Simulation summary

Calculations on InTi₅ [#38] with SevenNet-l3i5 (machine-learned potential) yield a unit cell volume (Z = 2) of 217.7 Å³. Calculations on Ba3P2 [Immm] with PBE yield a unit cell volume (10 atoms) of 446.6 Å³ and a volume per atom of 44.66 Å³. Calculations on Sc4AlN5 [Immm] with WC yield a unit cell volume of 214.4 Å³, a number of formula units Z of 2 and a volume per atom of 10.72 Å³. Calculations on Ag₂La₅N₂ [#46] with r²SCAN+rVV10 yield a unit cell volume of 975.2 Å³ and a number of formula units Z of 4.